Computed values

Formula, Space group, Case, Method, Average DOS within approximately ±0.4 eV of the Fermi level [states/eV per atom]
Mo4C3, R3m, "neutral Mo vacancy (site 1 of 4), 28-atom cell", HSE06 hybrid DFT, 0.432